With DFT (r2SCAN), we obtain for La6NiGa2 [No. 189] a DOS(EF) of 0.89 per eV per atom.

With DFT (r2SCAN), we obtain for Ti4VGe3 [No. 140] a bulk modulus B0 of 145 GPa.

Calculations on Li3Ag2Ge3 [Pn-3m] with r2SCAN+SOC (remark: The undoped crystal's own electrons and holes change the coefficient by 10 μV/K or more up to 10²¹ per cm³ at 300 K, up to 10²¹ at 600 K and up to 10²¹ at 900 K, and the second set's often at heavier doping and lower temperature too. Those values, of which some even have their sign reversed, hang on the overlap, and on giving electrons and holes the same relaxation time. r2SCAN can close a real gap. HSE06 gives these bands no gap) yield an intrinsic S at 300 K of -22 μV K⁻¹, an intrinsic S at 600 K of -19 μV K⁻¹ and an intrinsic S at 900 K of -19 μV K⁻¹.

Calculations on Zr8Al2C3N3 [P-3m1] with DFT (r2SCAN) yield a zz component of the Al electric-field-gradient tensor in its principal axis system of -5.07 ×10²¹ V/m², a ηQ(Al) of 0.00, a magnitude of e²qQ/h at the Al site of 18.0 MHz and a frequency of the uppermost Al NQR line of 5.39 MHz.

Calculations on Zr8C4N3 [No. 12] with DFT (r2SCAN) yield a bulk modulus B0 of 221 GPa.

Calculations on Ba4Ag2Mn2O2(AsO3)(AsO4)3 [No. 1] with r2SCAN+U yield a depth of the opposite-spin VBM below the overall VBM of 0.20 eV and a spin splitting between the conduction band edges of 1.44 eV.

With DFT (r2SCAN), we obtain for Cu3PtO6 [No. 146] a phonon free energy Fph(50 K) of 66 meV per atom, a phonon free energy Fph(100 K) of 65 meV per atom, a phonon free energy Fph(200 K) of 57 meV per atom, a phonon free energy Fph(298 K) of 42 meV per atom, a phonon free energy Fph(600 K) of -41 meV per atom and a phonon free energy Fph(1000 K) of -206 meV per atom.

With DFT (r2SCAN), we obtain for V5NiRu6 [No. 71] a magnetization of 0.055 T and a Fermi-level spin polarization of 60 %.

With DFT (PBE), we obtain for SrFe12O19 [No. 194] an a of 5.781 Å and a c of 22.830 Å. When it is measured, a = 5.86, c = 23.03 Å (magnetoplumbite, 298 K).

Calculations on K3AgHg2F9 [No. 164] with DFT (r2SCAN) yield a density of states at the Fermi level with spin-orbit coupling of 0.13 per eV per atom.

Calculations on Mg5VRh6 [No. 65] with DFT (r2SCAN) yield an interband part of Im ε(ω) at a photon energy of 0.5 eV of 67, an interband part of Im ε(ω) at a photon energy of 0.75 eV of 39, an interband part of Im ε(ω) at a photon energy of 1 eV of 25, an interband part of Im ε(ω) at a photon energy of 1.25 eV of 24, an interband part of Im ε(ω) at a photon energy of 1.5 eV of 26 and an interband part of Im ε(ω) at a photon energy of 2 eV of 27.

Calculations on SrAu2 (011) [No. 74] (outermost layer SrAu, subsurface Au) with DFT (r2SCAN) yield an outward relaxation of surface Sr atoms relative to the slab center of -0.05 Å and an outward relaxation of surface Au atoms relative to the slab center of -0.15 Å.

Calculations on Si5H8Cl4 [No. 82] with r2SCAN+rVV10 yield an E_f of -0.4 eV/atom.

Calculations on BaAgCuF6 [C2] with r2SCAN+U yield a zz component of the Ag electric-field-gradient tensor in its principal axis system of 22.5 ×10²¹ V/m², a ηQ(Ag) of 0.53, a zz component of the Ba electric-field-gradient tensor in its principal axis system of -6.20 ×10²¹ V/m², a ηQ(Ba) of 0.44, a magnitude of e²qQ/h at the Ba site of 35.4 MHz and a frequency of the uppermost Ba NQR line of 18.2 MHz.

Calculations on HfPd5 [Cmmm] with r2SCAN+rVV10 yield an average volume per atom of 15 Å^3/atom.

Calculations on Sn replacing C (SnC) in Si2(CN2)N2 [No. 41] with DD-RSH-CAM yield a transition level ε(3+/2+) measured from the VBM of 0.81 eV, a transition level ε(3+/2+) measured down from the CBM of 6.65 eV, a transition level ε(2+/1+) measured from the VBM of 1.50 eV, a transition level ε(2+/1+) measured down from the CBM of 5.96 eV, a transition level ε(1+/0) measured from the VBM of 1.81 eV and a transition level ε(1+/0) measured down from the CBM of 5.65 eV.

Calculations on Bi2S (0001) [No. 164] with r2SCAN+rVV10 yield a γ_surf of 0.2 J m⁻².

Calculations on Rb2CuAmCl6 [No. 12] with hybrid DFT (HSE06) yield a calculated bandgap of 1.1 eV.

Calculations on MnTa2F12 [No. 2] with r2SCAN+U+rVV10 and HSE06 yield a total (electronic + ionic) dielectric constant of 6.

Calculations on Eu replacing In (EuIn) in glassy In40O60 (at.%) with hybrid DFT (HSE06) (remark: this method missed its lab check; a learned potential made the glass; only 3 of 6 sites gave a value) yield a SD of vertical charge transition level from E_VBM across defect sites (q: +1 → 0) of 0.35 eV.

With hybrid DFT (HSE06), we obtain for a Sc vacancy (VSc) in SrSc2F8 [No. 12] a transition level ε(1-/2-) measured from the VBM of 1.93 eV, a transition level ε(1-/2-) measured down from the CBM of 6.18 eV, a transition level ε(2-/3-) measured from the VBM of 2.13 eV and a transition level ε(2-/3-) measured down from the CBM of 5.98 eV.

Calculations on L10 CoPd with r2SCAN+SOC yield a Co orbital moment for magnetization along the c axis of 0.093 μ_B and a m_orb(Co) for M ∥ a of 0.088 μ_B.

Calculations on LiTiCoSn [No. 216] with DFT (r2SCAN) yield a CBM effective mass of 4.05 m_e.

With PET-MAD-S 1.6 (machine-learned potential), we obtain for Ti6IrCu [No. 139] an average volume per atom of 16 Å^3/atom.